Q: What does r²SCAN give for TlPbPSe4 (Pna21)?
A: The r2SCAN gap without the coupling is 1.45 eV.

Task: estimate the r²SCAN result for TiNiPtGa (F-43m).
Answer: absorption of a small sphere in water (400 to 700 nm) 10 μm²/μm³ and absorption of a small sphere in water (700 to 1350 nm) 6.6 μm²/μm³

Task: estimate the r²SCAN with HSE06 band edges result for substitutional F on the O site in orthorhombic potassium triniobate (KNb3O8) (Cmcm) (crystallographic site 8f, atomic coordinates (0, 0.43, 0.56)) (remark: further charges may be stable).
Answer: unpaired electrons (charge +1) 0.00 and unpaired electrons (charge 0) 1

Task: estimate the r²SCAN result for Sr2In6Cd (P-3m1).
Answer: density of states within about 0.2 eV of the Fermi level 0.415 states/eV per atom

Task: estimate the r²SCAN result for monoclinic CuInGa3 intermetallic (P2_1/m).
Answer: nearest neighbours (Cu–Ga) 2.48 Å and nearest neighbours (Cu–In) 2.82 Å

Task: estimate the rVV10 result for monoclinic InPS3 (C2/m).
Answer: electron effective mass 0.48 electron masses

Task: estimate the HSE result for CsCl-type nickel monoaluminide (shear strain of +4.5% between the [001] and [110] directions).
Answer: lowest optical phonon at the zone centre (negative if imaginary) 262.3 cm⁻¹

Q: What does r²SCAN+rVV10 give for orthorhombic NaF2 (sodium fluoride) (Pnnm)?
A: The formation energy is -1.98 eV per atom.

Task: estimate the r²SCAN result for tetragonal LaNb2Ru2 intermetallic (I4/mmm).
Answer: reflectance (450 nm) 51 %, reflectance (550 nm) 53 %, reflectance (633 nm) 53 % and reflectance (650 nm) 53 %

Q: What does GW (G0W0 from HSE06) give for rhombohedral Li2PbGeCl6 (R3)?
A: The computed smallest direct gap is 5.994 eV.

Task: estimate the r²SCAN with HSE06 band edges result for substitutional F on the Se site in orthorhombic Sc2SeS2 (Immm) (in the growth environment that most promotes this defect).
Answer: formation energy with Fermi level in mid gap 0.68 eV

Q: What does r²SCAN give for MoNiP2 (P63/mmc)?
A: The formation energy is -0.62 eV per atom.

Q: What does r²SCAN give for tetragonal La15Mg4Al intermetallic (P4/mmm)?
A: The permittivity at 633 nm (ε1) is -14 and the permittivity at 633 nm (ε2) is 25.

Task: estimate the r²SCAN+U result for trigonal KCaNpBr6 (potassium calcium neptunium bromide) (P-31c).
Answer: volume 38.2 Å³ per atom

Task: estimate the r²SCAN result for orthorhombic LaYCo3 intermetallic (Cmcm).
Answer: computed band gap 0.00 eV

Task: estimate the r²SCAN result for RbAgYF5 (C2/c).
Answer: nearest neighbours (Y–F) 2.15 Å, nearest neighbours (Ag–F) 2.31 Å and nearest neighbours (Rb–F) 2.81 Å

Task: estimate the r²SCAN result for monoclinic Sc4GeSe2S (P2/m).
Answer: colour CIELAB (L*) 66, colour CIELAB (a*) -5, colour CIELAB (b*) 6 and colour CIELAB (C*) 8

Q: What does r²SCAN+rVV10 with HSE06 band edges give for R-3c Fe2O3(0001) on F-43m AlSb(111)B?
A: The valence offset (film less substrate) is -1.96 eV and the conduction offset (film less substrate) is -0.07 eV.

Task: estimate the r²SCAN with HSE06 band edges result for substitutional Co on the Zr site in tetragonal ordered PbZr0.5Ti0.5O3 (P4mm) (in the growth environment that most promotes this defect) (remark: further charges may be stable).
Answer: formation energy with Fermi level at valence band top (charge 0) 1.64 eV, formation energy with Fermi level at valence band top (charge -1) 2.13 eV and formation energy with Fermi level at valence band top (charge -2) 3.84 eV

Task: estimate the r²SCAN + spin-orbit coupling result for KNa2CuBr4 (Cmcm).
Answer: valence spin splitting 0.00 meV, valence spin splitting coefficient α 0.00 eV Å, conduction spin splitting 0.00 meV and conduction spin splitting coefficient α 0.00 eV Å

Task: estimate the r²SCAN result for monoclinic lanthanum orthotantalate.
Answer: rms displacement along one axis at 0 K (La) 0.034 Å, rms displacement along one axis at 0 K (Ta) 0.028 Å and rms displacement along one axis at 0 K (O) 0.057 Å

Q: What does PBEsol+DMFT give for tetragonal V2In intermetallic (I4/mmm)?
A: The largest lasting moment of a d shell in the paramagnet is 0.268 μB, the largest instantaneous moment of a d shell is 1.941 μB and the mass enhancement of the quasiparticles is 1.381.

Task: estimate the r²SCAN result for cubic Sr2GaRuO6 (strontium gallium ruthenium oxide) (Fm-3m).
Answer: mean Bader basin volume (Sr) 15.5 Å³, mean Bader basin volume (Ga) 6.5 Å³, mean Bader basin volume (Ru) 9.4 Å³ and mean Bader basin volume (O) 12.0 Å³

Task: estimate the r²SCAN result for zuktamrurite (iron diphosphide).
Answer: energy above hull 0.0 meV/atom, cohesive energy 4.25 eV/atom and density 5.19 g/cm³
As measured, it has a density of 5.11 g/cm³ (loellingite, 298 K).